DFT results

## ThCa2S4 in Cmmm, #65
r2SCAN meta-GGA results
lowest optical phonon at the zone centre (negative if imaginary): 61.75 cm⁻¹
mean electronic relative permittivity: 4.505
long-wavelength refractive index (mean over directions): 2.122